According to r2SCAN+rVV10, 78.8HfO2–17.6SiO2–3.6Al2O3 glass (mol%) (remark: a learned potential made the glass) has a vibrational entropy at 300 K of 2.29 k_B per atom and a zero-point energy of 75.2 meV/atom.
According to r2SCAN+rVV10, amorphous Ti59Al29Ta12 oxide (remark: a learned potential made the glass) has a vibrational entropy at 300 K of 1.96 k_B per atom and a zero-point energy of 79.2 meV/atom.